First-principles data

r2SCAN+SOC predicts that La₆Sc₃Pd₂Ir₁₀Sb₉ (P2, no. 3) (dopants on mutually distant sites) has a density of states within about 0.4 eV of the Fermi level of 0.590 states/eV per atom.
r²SCAN predicts that a tantalum carbide/aluminum phosphide (001) stack has an interface energy of 1.02 J/m².
r2SCAN+rVV10 predicts that C₂₀H₁₆Cl₂N₄O₈Pt (P1̄, no. 2) has an elastic constant (C24) of 4.7 GPa, an elastic constant (C25) of 4.3 GPa, an elastic constant (C26) of 8.1 GPa, an elastic constant (C34) of 5.0 GPa, an elastic constant (C35) of -4.4 GPa and an elastic constant (C36) of 2.5 GPa.
PBEsol gives GeZr₂C₃ (P3m1, no. 156) a calculated band gap of 0.53 eV.
r2SCAN+rVV10 gives a (010)-oriented surface of PaTe₅ (Cmcm, no. 63) a surface energy of 0.15 J/m².
r²SCAN gives NbNi₅Pt₂ (Pbam, no. 55) a site moments (Nb) of -0.09 μB and a site moments (Pt) of 0.11 μB.
HSE06 gives YIrO₄ (P2₁/c, no. 14) a hole mass in the heaviest direction of 7.0 m_e, a hole density of states mass of 6.7 m_e and an effective density of valence states at 300 K of 4.4e+20 per cm³.
HSEsol predicts that an ultrathin sheet of MnAs₂F₁₂ (P1̄, no. 2) (N = 2 layers) has a largest spin moment on one atom of 4.471 μB.
r²SCAN predicts that ScMnCu₄Zn₂ (P4/mmm, no. 123) has a volume of 13.6 Å³ per atom.
r²SCAN gives CeFeSiN (P4/nmm, no. 129) a resistivity times mean free path along worst axis of 48.3 ×10⁻¹⁶ Ω m² and a spin polarisation of current of 29 %.
r²SCAN predicts that untwinned (type-A) NiSi₂(111)/Si(111) heterointerface with N atoms occupying Si sites (impurity sheet density 1.95×10¹⁴ cm⁻²) (remark: another sort of site lies lower; an idealized interface; this method failed its lab check) has an energy relative to the main interface site (as an interstitial, in the interface) of -0.34 eV, an energy relative to the main interface site (as an interstitial, in the interior of NiSi2) of 0.61 eV, an energy relative to the main interface site (in place of Ni, in the interior of NiSi2) of 0.69 eV and an energy relative to the main interface site (in place of Si, in the interior of NiSi2) of 1.29 eV.
LDA predicts that Heusler Pd₂HfAl (Fm3̄m, no. 225) has a volume of 15.6 Å³ per atom.
r2SCAN shifted to the HSE06 gap+SOC predicts that Rb2YScTe4 (P2/m) has a calculated onset above band gap of 0.61 eV, an onset of direct absorption at 10 per μm of 2.46 eV, a direct absorption at 589 nm of 1.2 per μm and an efficiency of an ideal solar cell 0.5 μm thick by direct absorption of 16.2 %.
r²SCAN predicts that SrMoNiP₂ (I4̄m2, no. 119) has a bulk modulus of 87 GPa.
HSE06 predicts that Ra₃MgTa₂O₉ (P3̄m1, no. 164) has a calculated least direct gap of 4.99 eV, a calculated band gap with spin-orbit coupling of 4.76 eV and a calculated least direct gap with spin-orbit coupling of 4.76 eV.
HSE06 gives Fr2LaInCl6 (Fm-3m) a calculated band gap of 3.72 eV.